We ran a learned potential, harmonic, on a structure that the potential relaxed and DFT didn't on AuAlS2 (gold aluminum sulfide) [R-3m, No. 166] and found that its upper edge divided by lower edge of the lowest-frequency gap in the phonon spectrum computed with a machine-learning force field (1 without a gap) is 1, its zero-point energy from a machine-learned potential is 46.7 meV per atom and its harmonic lattice entropy at 298 K from ML force field phonons is 116.4 J/(mol K).
When BaInO (barium indium oxide) [Pbcm, No. 57] is calculated with a learned potential, harmonic, on a structure that the potential relaxed and DFT didn't, the upper edge divided by lower edge of the lowest-frequency gap in the phonon spectrum computed with a machine-learning force field (1 without a gap) is 1, the zero-point energy from a machine-learned potential is 25.0 meV per atom and the harmonic lattice entropy at 298 K from ML force field phonons is 124.5 J/(mol K).
When KBa5Hf5NbO18 [Pmmm, No. 47] is calculated with a learned potential, harmonic, on a structure that the potential relaxed and DFT didn't, the upper edge divided by lower edge of the lowest-frequency gap in the phonon spectrum computed with a machine-learning force field (1 without a gap) is 1.07, the zero-point energy from a machine-learned potential is 54.9 meV per atom and the harmonic lattice entropy at 298 K from ML force field phonons is 729 J/(mol K).
We ran PET-OMat, harmonic, on a structure that the potential relaxed and DFT didn't on Sr4CoN3 [C2/m] and found that its upper edge divided by lower edge of the lowest-frequency gap in the phonon spectrum computed with a machine-learning force field (1 without a gap) is 1.11, its zero-point energy from a machine-learned potential is 38.8 meV per atom and its harmonic lattice entropy at 298 K from ML force field phonons is 249.6 J/(mol K).
When PbLa7GaAl7O24 [P1, No. 1] (element: Pb) is calculated with a learned potential, harmonic, on a structure that the potential relaxed and DFT didn't, the upper edge divided by lower edge of the lowest-frequency gap in the phonon spectrum computed with a machine-learning force field (1 without a gap) is 1.01, the zero-point energy from a machine-learned potential is 69.6 meV per atom, the harmonic lattice entropy at 298 K from ML force field phonons is 720 J/(mol K), the Pb-projected average phonon frequency ⟨ω⟩ (ML potential) is 91 cm^-1 and the MLIP-predicted per-axis RMS thermal displacement of Pb atoms at 298 K is 0.084 Å.
When GeO2 [I-43m] is calculated with a learned potential, harmonic, on a structure that the potential relaxed and DFT didn't, the upper edge divided by lower edge of the lowest-frequency gap in the phonon spectrum computed with a machine-learning force field (1 without a gap) is 1.05, the zero-point energy from a machine-learned potential is 82.4 meV per atom and the harmonic lattice entropy at 298 K from ML force field phonons is 56.1 J/(mol K). In the lab, GeO2 (tetragonal, P42/mnm) shows a standard entropy of 39.71 J/(mol K) (298 K).
We ran PET-MAD, harmonic, on a structure that the potential relaxed and DFT didn't on palladium(II) selenide (PdSe) [R-3m, No. 166] and found that its upper edge divided by lower edge of the lowest-frequency gap in the phonon spectrum computed with a machine-learning force field (1 without a gap) is 1.38, its zero-point energy from a machine-learned potential is 25.6 meV per atom and its harmonic lattice entropy at 298 K from ML force field phonons is 78.4 J/(mol K).
We ran PET-MAD, harmonic, on a structure that the potential relaxed and DFT didn't on ZnSn2Sb2 (zinc tin antimonide) [C2, No. 5] and found that its upper edge divided by lower edge of the lowest-frequency gap in the phonon spectrum computed with a machine-learning force field (1 without a gap) is 1, its zero-point energy from a machine-learned potential is 23.5 meV per atom and its harmonic lattice entropy at 298 K from ML force field phonons is 206.5 J/(mol K).
When AgFeO(SeO3) [P21/c, No. 14] is calculated with PET-OMat, harmonic, on a structure that the potential relaxed and DFT didn't, the upper edge divided by lower edge of the lowest-frequency gap in the phonon spectrum computed with a machine-learning force field (1 without a gap) is 1, the zero-point energy from a machine-learned potential is 56.5 meV per atom and the harmonic lattice entropy at 298 K from ML force field phonons is 174.3 J/(mol K).
We ran a learned potential, harmonic, on a structure that the potential relaxed and DFT didn't on selenium(IV) oxide (SeO2) [P212121, No. 19] and found that its upper edge divided by lower edge of the lowest-frequency gap in the phonon spectrum computed with a machine-learning force field (1 without a gap) is 1.1, its zero-point energy from a machine-learned potential is 69.1 meV per atom and its harmonic lattice entropy at 298 K from ML force field phonons is 67.5 J/(mol K). When SeO2 (tetragonal, P42/mbc) is measured, the standard entropy is 66.7 J/(mol K) (298.15 K).
We ran PET-MAD, harmonic, on a structure that the potential relaxed and DFT didn't on Zn3HfPN5 [Cm, No. 8] and found that its upper edge divided by lower edge of the lowest-frequency gap in the phonon spectrum computed with a machine-learning force field (1 without a gap) is 1.03, its zero-point energy from a machine-learned potential is 76.5 meV per atom and its harmonic lattice entropy at 298 K from ML force field phonons is 181 J/(mol K).
We ran a learned potential, harmonic, on a structure that the potential relaxed and DFT didn't on Ca10Sb4O3 [I4/mmm, No. 139] (element: Ca) and found that its upper edge divided by lower edge of the lowest-frequency gap in the phonon spectrum computed with a machine-learning force field (1 without a gap) is 1, its zero-point energy from a machine-learned potential is 34.8 meV per atom, its harmonic lattice entropy at 298 K from ML force field phonons is 541 J/(mol K), its Ca-projected average phonon frequency ⟨ω⟩ (ML potential) is 180 cm^-1 and its MLIP-predicted per-axis RMS thermal displacement of Ca atoms at 298 K is 0.100 Å.
We ran a learned potential, harmonic, on a structure that the potential relaxed and DFT didn't on BNSO5F2 [P1, No. 1] and found that its upper edge divided by lower edge of the lowest-frequency gap in the phonon spectrum computed with a machine-learning force field (1 without a gap) is 1.06, its zero-point energy from a machine-learned potential is 104.1 meV per atom and its harmonic lattice entropy at 298 K from ML force field phonons is 195 J/(mol K).
When Ca3RuCu2 intermetallic [Cmcm, No. 63] is calculated with PET-MAD, harmonic, on a structure that the potential relaxed and DFT didn't, the upper edge divided by lower edge of the lowest-frequency gap in the phonon spectrum computed with a machine-learning force field (1 without a gap) is 1.03, the zero-point energy from a machine-learned potential is 26.6 meV per atom and the harmonic lattice entropy at 298 K from ML force field phonons is 219.6 J/(mol K).
We ran PET-MAD, harmonic, on a structure that the potential relaxed and DFT didn't on Hf2GeO6 [C2/c, No. 15] and found that its upper edge divided by lower edge of the lowest-frequency gap in the phonon spectrum computed with a machine-learning force field (1 without a gap) is 1, its zero-point energy from a machine-learned potential is 73.6 meV per atom and its harmonic lattice entropy at 298 K from ML force field phonons is 161.1 J/(mol K).
When GaTiSbO6 [P21212] is calculated with PET-MAD, harmonic, on a structure that the potential relaxed and DFT didn't, the upper edge divided by lower edge of the lowest-frequency gap in the phonon spectrum computed with a machine-learning force field (1 without a gap) is 1, the zero-point energy from a machine-learned potential is 72.9 meV per atom and the harmonic lattice entropy at 298 K from ML force field phonons is 151.2 J/(mol K).
We ran a learned potential, harmonic, on a structure that the potential relaxed and DFT didn't on SrLa8Zr7N16 [P-1] and found that its upper edge divided by lower edge of the lowest-frequency gap in the phonon spectrum computed with a machine-learning force field (1 without a gap) is 1.2, its zero-point energy from a machine-learned potential is 53.3 meV per atom and its harmonic lattice entropy at 298 K from ML force field phonons is 726 J/(mol K).
When Bi2CrS4 (bismuth chromium sulfide) [P21/m, No. 11] is calculated with PET-OMat, harmonic, on a structure that the potential relaxed and DFT didn't, the upper edge divided by lower edge of the lowest-frequency gap in the phonon spectrum computed with a machine-learning force field (1 without a gap) is 1, the zero-point energy from a machine-learned potential is 32.5 meV per atom and the harmonic lattice entropy at 298 K from ML force field phonons is 247.1 J/(mol K).
When Zn4HfN4 (zinc hafnium nitride) [Cmcm, No. 63] is calculated with PET-MAD, harmonic, on a structure that the potential relaxed and DFT didn't, the upper edge divided by lower edge of the lowest-frequency gap in the phonon spectrum computed with a machine-learning force field (1 without a gap) is 1.23, the zero-point energy from a machine-learned potential is 58.2 meV per atom and the harmonic lattice entropy at 298 K from ML force field phonons is 207.9 J/(mol K).
When ZrB3 (zirconium boride) [P-3m1, No. 164] is calculated with PET-MAD, harmonic, on a structure that the potential relaxed and DFT didn't, the upper edge divided by lower edge of the lowest-frequency gap in the phonon spectrum computed with a machine-learning force field (1 without a gap) is 1.02, the zero-point energy from a machine-learned potential is 94.8 meV per atom and the harmonic lattice entropy at 298 K from ML force field phonons is 47.2 J/(mol K).
We ran a learned potential, harmonic, on a structure that the potential relaxed and DFT didn't on Rb2PtAs2 [Cmcm] and found that its upper edge divided by lower edge of the lowest-frequency gap in the phonon spectrum computed with a machine-learning force field (1 without a gap) is 1.27, its zero-point energy from a machine-learned potential is 20.2 meV per atom and its harmonic lattice entropy at 298 K from ML force field phonons is 230.5 J/(mol K).
We ran PET-OMat, harmonic, on a structure that the potential relaxed and DFT didn't on Sc4MoN4 (scandium molybdenum nitride) [P4/nmm, No. 129] and found that its upper edge divided by lower edge of the lowest-frequency gap in the phonon spectrum computed with a machine-learning force field (1 without a gap) is 1, its zero-point energy from a machine-learned potential is 63.9 meV per atom and its harmonic lattice entropy at 298 K from ML force field phonons is 157.5 J/(mol K).
We ran PET-MAD, harmonic, on a structure that the potential relaxed and DFT didn't on HfSn3 intermetallic [Cmmm, No. 65] and found that its upper edge divided by lower edge of the lowest-frequency gap in the phonon spectrum computed with a machine-learning force field (1 without a gap) is 1, its zero-point energy from a machine-learned potential is 20.5 meV per atom and its harmonic lattice entropy at 298 K from ML force field phonons is 171.6 J/(mol K).
We ran a learned potential, harmonic, on a structure that the potential relaxed and DFT didn't on PbY2O2 [I4/mmm] and found that its upper edge divided by lower edge of the lowest-frequency gap in the phonon spectrum computed with a machine-learning force field (1 without a gap) is 1.28, its zero-point energy from a machine-learned potential is 49.4 meV per atom and its harmonic lattice entropy at 298 K from ML force field phonons is 148.0 J/(mol K).